DFT results

Within GFN1-xTB (tight binding), hexagonal diamond Si (P63/mmc) (+0.75% shear strain between [1-100] and [11-20]) is found to have a softest optical mode frequency at q = 0 (negative if unstable) of 90.31 cm-1. Within DFT-LDA, SnSi5 (#119) is found to have a softest optical mode frequency at q = 0 (negative if unstable) of 88.26 cm-1. NaGe2 (#164) (on the lattice of SrGe2) was studied in DFT (PBEsol), where its softest optical mode frequency at q = 0 (negative if unstable) equals 104.4 cm-1. Within r2SCAN meta-GGA, TaMo3 (#221) is found to have a softest optical mode frequency at q = 0 (negative if unstable) of 102.7 cm-1.